Calculated properties

formula & space group & method & result \\
\hline
Sn$_{4}$BiSb$_{2}$ & R$\bar{3}$m & r²SCAN+rVV10 & Bader partial charge averaged over Sn sites 0.28 e; Bader partial charge averaged over Bi sites -0.31 e; Bader partial charge averaged over Sb sites -0.41 e \\
CaZrPt$_{2}$ & P4/mmm & r2SCAN meta-GGA & Bader partial charge averaged over Ca sites 1.38 e; Bader partial charge averaged over Zr sites 1.84 e; Bader partial charge averaged over Pt sites -1.61 e \\
Nb2Ru3Zn2 & C2/m & r2SCAN meta-GGA & Bader partial charge averaged over Nb sites 1.26 e; Bader partial charge averaged over Ru sites -0.86 e; Bader partial charge averaged over Zn sites 0.02 e \\
ScCrSi & Pnma & r2SCAN meta-GGA & Bader partial charge averaged over Sc sites 1.53 e; Bader partial charge averaged over Cr sites 0.29 e; Bader partial charge averaged over Si sites -1.82 e \\
La$_{3}$Zn$_{2}$In$_{3}$ & Cmcm & r2SCAN meta-GGA & Bader partial charge averaged over La sites 1.32 e; Bader partial charge averaged over Zn sites -0.60 e; Bader partial charge averaged over In sites -0.92 e \\
Fe2Si & P4/mmm & r2SCAN meta-GGA & Bader partial charge averaged over Fe sites -0.15 e; Bader partial charge averaged over Si sites 0.30 e \\
MgScInI6 & P312 & r²SCAN+rVV10 & Bader partial charge averaged over Mg sites 1.68 e; Bader partial charge averaged over Sc sites 1.81 e; Bader partial charge averaged over In sites 0.68 e; Bader partial charge averaged over I sites -0.69 e \\
Zn$_{2}$WO$_{4}$ & C2/c & r²SCAN+U & Bader partial charge averaged over Zn sites 0.78 e; Bader partial charge averaged over W sites 3.12 e; Bader partial charge averaged over O sites -1.17 e \\
SrY$_{2}$MnN$_{4}$ & Cmcm & r2SCAN meta-GGA & Bader partial charge averaged over Sr sites 1.49 e; Bader partial charge averaged over Y sites 1.98 e; Bader partial charge averaged over Mn sites 1.39 e; Bader partial charge averaged over N sites -1.71 e \\
BaAuAl$_{2}$Sn & I4mm & r2SCAN meta-GGA & Bader partial charge averaged over Ba sites 1.23 e; Bader partial charge averaged over Au sites -2.46 e; Bader partial charge averaged over Al sites 1.25 e; Bader partial charge averaged over Sn sites -1.27 e \\
Sc$_{6}$Cu$_{2}$O & P2$_{1}$/c & r2SCAN meta-GGA & Bader partial charge averaged over Sc sites 1.31 e; Bader partial charge averaged over Cu sites -2.81 e; Bader partial charge averaged over O sites -1.56 e \\
Cu$_{3}$HfSe$_{4}$ & P$\bar{4}$3m & r2SCAN meta-GGA & Bader partial charge averaged over Cu sites 0.35 e; Bader partial charge averaged over Hf sites 1.84 e; Bader partial charge averaged over Se sites -0.72 e \\
RbPbSb & P6$_{3}$mc & r²SCAN+rVV10 & Bader partial charge averaged over Rb sites 0.73 e; Bader partial charge averaged over Pb sites -0.01 e; Bader partial charge averaged over Sb sites -0.72 e \\
Zr$_{3}$Sn$_{2}$S$_{8}$ & C2/m & r²SCAN+rVV10 & Bader partial charge averaged over Zr sites 2.18 e; Bader partial charge averaged over Sn sites 1.22 e; Bader partial charge averaged over S sites -1.12 e \\
Ti3NTe & Cmcm & r2SCAN meta-GGA & Bader partial charge averaged over Ti sites 1.16 e; Bader partial charge averaged over N sites -1.97 e; Bader partial charge averaged over Te sites -1.52 e \\
Sc$_{2}$CoRu$_{5}$B$_{2}$ & P4/mbm & r2SCAN meta-GGA & Bader partial charge averaged over Sc sites 1.58 e; Bader partial charge averaged over Co sites 0.11 e; Bader partial charge averaged over Ru sites -0.51 e; Bader partial charge averaged over B sites -0.36 e \\
Sr$_{2}$Au$_{2}$Sb & Immm & r²SCAN+rVV10 & Bader partial charge averaged over Sr sites 1.39 e; Bader partial charge averaged over Au sites -1.01 e; Bader partial charge averaged over Sb sites -0.76 e \\
C$_{21}$H$_{14}$ClNO & P$\bar{1}$ & r²SCAN+rVV10 & Bader partial charge averaged over C sites 0.09 e; Bader partial charge averaged over H sites 0.07 e; Bader partial charge averaged over O sites -1.24 e; Bader partial charge averaged over N sites -1.31 e; Bader partial charge averaged over Cl sites -0.27 e \\
YFeGa$_{4}$ & P2$_{1}$/m & r2SCAN meta-GGA & Bader partial charge averaged over Y sites 1.61 e; Bader partial charge averaged over Fe sites -0.30 e; Bader partial charge averaged over Ga sites -0.33 e \\
La$_{8}$RuGe$_{2}$ & C2/m & r2SCAN meta-GGA & Bader partial charge averaged over La sites 0.71 e; Bader partial charge averaged over Ru sites -1.96 e; Bader partial charge averaged over Ge sites -1.86 e \\
Na3Hg2IrO6 & C2/m & r2SCAN meta-GGA & Bader partial charge averaged over Na sites 0.88 e; Bader partial charge averaged over Hg sites 0.88 e; Bader partial charge averaged over Ir sites 2.06 e; Bader partial charge averaged over O sites -1.07 e \\
C16H16N2OS & P-1 & r²SCAN+rVV10 & Bader partial charge averaged over C sites 0.14 e; Bader partial charge averaged over H sites 0.10 e; Bader partial charge averaged over O sites -1.22 e; Bader partial charge averaged over N sites -1.32 e; Bader partial charge averaged over S sites -0.03 e \\
RbKTeSe$_{4}$ & Cm & r²SCAN+rVV10 & Bader partial charge averaged over Rb sites 0.79 e; Bader partial charge averaged over K sites 0.82 e; Bader partial charge averaged over Te sites 0.33 e; Bader partial charge averaged over Se sites -0.49 e \\
Cs$_{2}$PaSI$_{5}$ & I4mm & r²SCAN+rVV10 & Bader partial charge averaged over Cs sites 0.85 e; Bader partial charge averaged over Pa sites 2.16 e; Bader partial charge averaged over S sites -0.92 e; Bader partial charge averaged over I sites -0.59 e \\